Crystal; Symmetry; Functional; Energy above hull [meV/atom]; Cohesive energy [eV/atom]; Density [g/cm³]; Formation energy with spin-orbit coupling [eV/atom]
Na3AuO2; P42/mnm; r²SCAN; 0.0; 3.26; 4.65; -1.201